Simulation summary

crystal & symmetry & theory & computed onset above band gap [eV] & onset of direct absorption at 10 per μm [eV] & direct absorption at 589 nm [per μm] & efficiency of an ideal solar cell 0.5 μm thick by direct absorption [%] \\
\hline
Ca5Sb2P & No. 62 & r2SCAN+rVV10 shifted to the HSE06 gap & 0.21 & 1.44 & 9.1 & 19.4 \\
Tl2SrSe2 & No. 166 & r2SCAN+rVV10 shifted to the HSE06 gap & 0.45 & 2.85 & 0.67 & 16.8 \\
BaMnS2 & No. 129 & r2SCAN+rVV10 shifted to the HSE06 gap & 0.39 & 3.02 & 0.12 & 13.4 \\
Ac2MgCrO6 & P21/c & r2SCAN+U shifted to the HSE06 gap & 0.13 & 2.77 & 0.00 & 8.9 \\
Cs2Ag2TiSe4 & C222 & r2SCAN+rVV10 shifted to the HSE06 gap & 0.59 & 3.02 & 0.00 & 6.5 \\
BaLaNiTe3 & Cmcm & r2SCAN+rVV10 shifted to the HSE06 gap & 0.31 & 1.51 & 2.7 & 22.2 \\
CuGeON & No. 26 & r2SCAN shifted to the HSE06 gap & 0.85 & 3.68 & 0.00 & 3.7 \\
Tl2AtBr & No. 166 & r2SCAN+rVV10 shifted to the HSE06 gap & 0.11 & 3.25 & 0.00 & 13.8 \\
ZnWO4 & No. 14 & r2SCAN shifted to the HSE06 gap & 0.80 & 3.78 & 0.038 & 6.5 \\
Sn2SeI2 & R-3m & r2SCAN+rVV10 shifted to the HSE06 gap & 0.57 & 2.04 & 13 & 21.6 \\
Ba2HgZnO2Se2 & No. 156 & r2SCAN shifted to the HSE06 gap & 0.01 & 3.16 & 6.9 & 24.9 \\
Cs2CuCl4 & No. 62 & r2SCAN+rVV10 shifted to the HSE06 gap & 0.04 & 2.66 & 0.00 & 9.9 \\